Calculated properties

| Crystal | Symmetry | System | Method | Result |
|---|---|---|---|---|
| Ir6Al2B | Fm-3m, #225 | - | r2SCAN meta-GGA | shear modulus 137 GPa; Young's modulus E 356 GPa; lateral contraction ratio ν 0.30; crystallographic density D_x 16.6 g/cm³; bulk modulus 292 GPa; Ranganathan–Ostoja-Starzewski anisotropy index 0.04 |
| Sr6CdSn(BO3)6 | R-3 | at 600 K | r2SCAN meta-GGA | phonon thermal conductivity along the a axis 1.1 W m⁻¹ K⁻¹; lattice thermal conductivity along the b axis 1.1 W m⁻¹ K⁻¹; LTC along the c-axis 1.4 W m⁻¹ K⁻¹ |
| Er2Ni2In | Cmmm, #65 | - | r2SCAN meta-GGA | ε′(633 nm) -6.2; imaginary part of the dielectric constant at a wavelength of 633 nm 16 |
| RbSb(SO4)F2 | Pna2_1, #33 | - | r2SCAN meta-GGA | single-crystal elastic constant C11 40.0 GPa; single-crystal elastic constant C12 24.0 GPa; single-crystal elastic constant C13 15.7 GPa; single-crystal elastic constant C22 76.8 GPa; single-crystal elastic constant C23 33.3 GPa; single-crystal elastic constant C33 29.5 GPa |
| MgGeP2 | I-42d | - | r2SCAN meta-GGA | shear modulus 35 GPa; Young's modulus E 90 GPa |
| Ni2NbBO6 | Pnma, #62 | 600 K | r2SCAN+U | upper cut-off frequency enclosing 50% of the integrated spectral thermal conductivity κ(ω) 80 1/cm; upper cut-off frequency enclosing 90% of the integrated spectral thermal conductivity κ(ω) 167 1/cm |
| KBH4 | P42/nmc | - | r2SCAN meta-GGA | root-mean-square displacement of K along one axis at 0 K 0.067 Å; root-mean-square displacement of B along one axis at 0 K 0.084 Å; root-mean-square displacement of H along one axis at 0 K 0.159 Å |
| diamond cubic silicon | Fd-3m, #227 | N at a substitutional site (NSi) | HSE06 hybrid DFT | total spin moment for q = +1 0 μ_B; total spin moment for q = 0 1 μ_B; total spin moment for q = -1 0 μ_B |